When YMg (Pm-3m) (at the lattice parameters of YZn) is calculated with r²SCAN (remark: without LO-TO splitting), the highest-frequency Γ mode without LO–TO splitting is 289 cm-1.